First-principles data

| Crystal | Symmetry | Case | Functional | Remark | Result |
|---|---|---|---|---|---|
| BaCaBiPO$_{6}$ | R3 | - | MACE-MPA-0+D3(BJ) (machine-learned potential) | - | elastic stiffness c44 25.57 GPa; Poisson's ratio from the Hill-averaged bulk and shear moduli 0.341; aggregate compressional wave velocity V$_{P}$ 5.200 km/s; transverse wave speed c$_{T}$ in a polycrystalline solid 2.552 km/s; Debye characteristic temperature from elastic data 361.6 K |
| CsCaErCl6 | P312 | - | r2SCAN+rVV10 | - | m$_{e}$* (∥ ab) 3.3 m0; electron mass parallel to the c-axis 7.5 m0 |
| Ag$_{3}$Zr$_{2}$F$_{14}$ | P-1 | - | r2SCAN | - | incompressibility 37 GPa |
| pseudowollastonite-type SrGeO$_{3}$ | C2/c | - | r2SCAN | - | Ge 4s electron count per atom (filled states) 0.6; centroid of the occupied Ge 4s PDOS (E$_{VBM}$ = 0) -6.56 eV; Ge 4p electron count per atom (filled states) 1.0; centroid of the occupied Ge 4p PDOS (E$_{VBM}$ = 0) -3.38 eV; O 2p electron count per atom (filled states) 5.1; centroid of the occupied O 2p PDOS (E$_{VBM}$ = 0) -1.62 eV |
| YScSi | I4/mmm | - | r2SCAN | - | min. optical phonon freq. at Γ (imag. as negative) 119.2 1/cm |
| Sr$_{2}$CaPt$_{2}$ | P4/mbm | - | r2SCAN | - | free-carrier plasma energy without interband screening 1.59 eV; minimum unscreened ħω_p over polarizations 1.50 eV; lowest plasmon excitation energy 7.56 eV; α$_{s}$ (opaque sample) 50 %; light transmittance τ$_{v}$ of a 10 nm layer 34 %; hyperbolic window width 0.00 eV |
| Co$_{2}$PdGe$_{2}$ | P4/mbm | - | HSE06 | - | largest sphere-integrated Co moment magnitude 1.29 Bohr magnetons |
| SrMn$_{2}$(P$_{2}$O$_{7}$)$_{2}$ | P-1 | - | r2SCAN+U | - | EFG V$_{zz}$ (Sr) 7.77 ×10²¹ V/m²; EFG asymmetry parameter η at the Sr site 0.95; absolute value of the nuclear quadrupole coupling constant of strontium 57.3 MHz; highest-frequency Sr NQR line 8.81 MHz |
| SrCu(SeO$_{3}$)$_{2}$ (201) | C2/c | a half layer of Sr termination above SeO, from the bulk band edges | HSE06 | - | surface EA 2.83 eV |
| La$_{2}$RhSi | P2$_{1}$/m | - | r2SCAN | - | free-carrier plasma energy without interband screening 2.53 eV; minimum unscreened ħω_p over polarizations 2.03 eV; lowest plasmon excitation energy 12.31 eV; α$_{s}$ (opaque sample) 49 %; light transmittance τ$_{v}$ of a 10 nm layer 28 %; hyperbolic window width 0.00 eV |
| YbRhO$_{3}$ | Cmcm | - | r2SCAN | - | largest on-site spin moment (sphere-integrated) 0.82 Bohr magnetons |
| beta-K$_{2}$CO$_{3}$ | - | substitutional Cl on the O site, frac. coords [0.17, 0.4, 0.69], Wyckoff symbol 8f | HSE06 | - | (1+/0) defect level above the top of the valence band 2.95 eV; (1+/0) defect level below the bottom of the conduction band 2.84 eV; (0/1-) defect level above the top of the valence band 3.57 eV; (0/1-) defect level below the bottom of the conduction band 2.22 eV |
| Ta$_{2}$Si | I4/mcm | uniaxial strain ε = +1.6% along [110] | r2SCAN | - | electronic density of states near the Fermi level (within about 0.2 eV) 0.495 states/eV per atom; strain energy 4.039 meV per atom; uniaxial tensile stress (negative in compression) 5.072 GPa |
| crystalline Ru3Ti on amorphous ZrO2 with 7 O/nm² between them | - | - | r2SCAN with HSE06 band edges | a learned potential made the glass; doubtful | p-type Schottky barrier 3.366 eV |
| TiTaPd | P4/nmm | - | r2SCAN | - | Ti 3d electron count per atom (filled states) 2.9; Ti 3d-band center vs. E$_{F}$ (occupied states) -1.40 eV; Ta 5d electron count per atom (filled states) 4.0; Ta 5d-band center vs. E$_{F}$ (occupied states) -2.16 eV; Pd 4d electron count per atom (filled states) 9.2; Pd 4d-band center vs. E$_{F}$ (occupied states) -3.80 eV |
| Mg$_{2}$ZnN$_{2}$ | C2/m | - | r2SCAN | - | constant-volume specific heat (Cv, 298 K) 0.670 J/g·K |
| Dy$_{4}$Si$_{2}$O$_{7}$S$_{3}$ | I4$_{1}$/amd | - | r2SCAN | - | S 3p electron count per atom (filled states) 4.8; centroid of the occupied S 3p PDOS (E$_{VBM}$ = 0) -1.68 eV |
| As$_{3}$Se$_{2}$ | R-3m | - | r2SCAN+rVV10 | - | incompressibility 42 GPa |
| GeSi3 | P3m1 | at 8 GPa | r2SCAN | - | ΔV/V -7.213 % |
| NiPb2 | P42/mnm | - | PBEsol | - | formation energy per atom 0.10 eV per atom |
| Rb$_{2}$PdN$_{2}$O$_{4}$Cl$_{2}$ | Cmce | - | HSE06 | - | calculated bandgap 3.56 eV |
| cubic Na$_{3}$Bi | - | - | r2SCAN+rVV10 | may be too low, without LO-TO splitting | maximum phonon wavenumber 201 1/cm |
| TiAu$_{4}$Zn | C2/m | - | r2SCAN | - | worst-axis ρ$_{0λ}$ 28.5 ×10⁻¹⁶ Ω m² |
| FeB$_{2}$O$_{4}$ (010) | P-1 | O termination above B, from the bulk band edges | HSE06 | - | surface EA 2.58 eV |
| CeAm2P3 | Immm | - | r2SCAN+rVV10 | - | magnitude of m$_{s}$(Ce) with SOC 0.41 Bohr magnetons; magnitude of m$_{s}$(Am) with SOC 5.79 Bohr magnetons; magnitude of m$_{s}$(P) with SOC 0.14 Bohr magnetons; total spin moment (SOC included) 12.61 μB per formula unit |
| Ca$_{3}$Ni$_{2}$Cu$_{2}$As$_{4}$ | P-3m1 | - | r2SCAN | - | Ni 3d electron count per atom (filled states) 8.9; Ni 3d-band center vs. E$_{F}$ (occupied states) -2.00 eV; Cu 3d electron count per atom (filled states) 9.8; Cu 3d-band center vs. E$_{F}$ (occupied states) -3.29 eV; As 4s electron count per atom (filled states) 1.7; As 4s-band center vs. E$_{F}$ (occupied states) -11.41 eV |
| Pt2ZrGa | P63/mmc | - | r2SCAN | - | perceptual lightness L* 68; color coordinate a* 3; colour coordinate b* -13; chroma C* 13 |
| MnRhTe | F-43m | - | PBEsol | without LO-TO splitting | ω$_{max}$(Γ) 208 1/cm |
| AmReH$_{9}$ | P6$_{3}$/mmc | - | r2SCAN | - | CBM effective mass 0.78 m0 |
| Fd-3m ZnGa2O4(100) on I-42m Cu2ZnSiTe4(001) | - | - | r2SCAN+rVV10 | - | closest atomic contact across the interface 1.89 angstrom; interface dipole potential 1.13 eV |
| YSnF$_{7}$ | P2$_{1}$/c | free holes | r2SCAN + spin-orbit coupling | The holes are so heavy that they may hop rather than move in bands, which the calculation assumes | thermopower at 600 K for a doping level of 1e+18 cm⁻³ 832 uV/K; thermopower at 600 K for a doping level of 1e+19 cm⁻³ 634 uV/K; thermopower at 600 K for a doping level of 1e+20 cm⁻³ 436 uV/K; thermopower at 600 K for a doping level of 1e+21 cm⁻³ 237 uV/K |
| amorphous Co73Ge13Zr9B5 | - | - | r2SCAN | a learned potential made the glass | harmonic heat capacity at 100 K 0.227 J/g·K; harmonic heat capacity at 150 K 0.300 J/g·K; harmonic heat capacity at 200 K 0.338 J/g·K; harmonic heat capacity at 250 K 0.359 J/g·K; harmonic heat capacity at 300 K 0.372 J/g·K; harmonic heat capacity at 400 K 0.387 J/g·K |